Computed values

* Ga2PAs (space group Cm), +2% biaxial strain in the (010) plane: GFN1-xTB (tight binding) strain energy 7.119 meV per atom, mean biaxial stress (tension positive) 2.424 GPa
* O₁₂Pb₃Sr₄Zr (space group P1̄), (010) biaxial strain, ε = +0.8%: r²SCAN strain energy 1.297 meV per atom, mean biaxial stress (tension positive) 1.775 GPa
* beta-silicon nitride, ε_[0001] = +2%, uniaxial: r²SCAN strain energy 6.595 meV per atom, uniaxial stress (tension positive) 10.04 GPa
* cinnabar (mercury sulfide) (space group P3₂21), (112̄0) biaxial strain, ε = +0.75%: LDA strain energy 0.761 meV per atom, mean biaxial stress (tension positive) 0.752 GPa
* B20 cobalt monosilicide, (110) biaxial strain, ε = -3%: r²SCAN strain energy 30.01 meV per atom, mean biaxial stress (tension positive) -15.73 GPa
* TiSSe (space group I212121), +1% uniaxial strain along [010]: PET-MAD-S 1.6+D3(BJ) (machine-learned potential) strain energy 0.147 meV per atom, uniaxial stress (tension positive) 0.178 GPa
* Ni₄Ta₃ (space group I4/mmm), ε_[100] = -1%, uniaxial: EAM (force field) strain energy -0.280 meV per atom, uniaxial stress (tension positive) 0.584 GPa
* IrMo (space group Pnma), ε_[001] = -3%, uniaxial: PET-OMAD-S (machine-learned potential) strain energy 16.94 meV per atom, uniaxial stress (tension positive) -13.22 GPa
* SnSi3O8 (space group C2), +3% biaxial strain in the (001) plane: rigid-ion Morse (force field) (remark: doubtful: the cell's symmetry or starting geometry may have kept it from a lower structure) strain energy 2.389 meV per atom
* CsH₂K₄RbTe₂ (space group I4/mmm), uniaxial [110] strain of -4.5%, laterally clamped: r²SCAN strain energy 7.619 meV per atom, uniaxial stress (tension positive) -1.706 GPa
* HgAsSb (space group P3m1), -1% biaxial strain in the (0001) plane: LDA (remark: doubtful: it relaxed to a cell whose proportions differ from the given one's by over 8%) strain energy 1.297 meV per atom, mean biaxial stress (tension positive) -0.516 GPa
* CdZn4O5 (space group R3m), +3% biaxial strain in the (0001) plane, other dimensions held: r2SCAN+rVV10 strain energy 20.09 meV per atom, mean biaxial stress (tension positive) 8.092 GPa